Calculated properties

We ran r2SCAN on Y₃PO₃ in C2/m and found that its elastic stiffness constant C46 is 7.4 GPa.
When the Mo(110)/BaMoO₄(001) interface is calculated with r2SCAN+rVV10 with HSE06 band edges (remark: this method failed a lab check: a barrier's change between two metals on one substrate), the φ_Bn is 1.00 eV and the φ_Bp is 4.53 eV.
We ran r2SCAN on stillwellite-type PrGeBO5 in P31 (remark: 4f levels left out) and found that its calculated nonpolar reference bandgap is 4.47 eV.
When ScZrCo in Cmc2₁ is calculated with r2SCAN, the zz component of the Sc electric-field-gradient tensor in its principal axis system is -1.73 ×10²¹ V/m², the EFG asymmetry parameter η at the Sc site is 0.94, the Sc quadrupolar coupling magnitude is 9.23 MHz, the highest-frequency Sc NQR line is 1.79 MHz, the zz component of the Zr electric-field-gradient tensor in its principal axis system is 7.78 ×10²¹ V/m² and the EFG asymmetry parameter η at the Zr site is 0.37.
When RaAgO₂ in P4/mmm is calculated with r2SCAN, the mean Ag Bader volume is 18.4 Å^3, the mean Ra Bader volume is 26.0 Å^3 and the mean O Bader volume is 13.5 Å^3.
When Nb₂VAu₉ in P3̄m1 is calculated with PBEsol, the incompressibility is 167 GPa.
When WNi₅Pt₆ in Immm is calculated with r2SCAN, the formation enthalpy is -0.19 eV/atom.
We ran r2SCAN on Sr3MgO in Pm-3m and found that its average volume per atom is 30.0 A^3/atom.